r²SCAN run on cubic Cs2NaGaH6 (Fm-3m, cubic) finished: total magnetic moment per formula unit = 0.00 μB
r2SCAN+rVV10 run on orthorhombic NaNbN2 (Pnma, orthorhombic) finished: total spin moment = 0.00 μB per formula unit
r²SCAN run on tetragonal AcPdSi (I41md, tetragonal) finished: total magnetic moment = 0.00 μB per formula unit
r²SCAN run on hexagonal SrCuP (P63/mmc, hexagonal) finished: net magnetic moment per f.u. = 0.00 μB
PBEsol run on Sr2FeTaO6 (P21/c) (remark: not the ground state) finished: total magnetic moment = 5.0 μB per formula unit
r²SCAN run on hexagonal Na2Al2As2O (P-6m2, hexagonal) finished: net magnetic moment per f.u. = 0.00 μB
PBEsol run on cubic perovskite TlNiF3 finished: magnetic moment = 0.00 μB per formula unit
r²SCAN run on hexagonal HfPdAl (P63/mmc, hexagonal) finished: magnetic moment = 0.00 μB/formula unit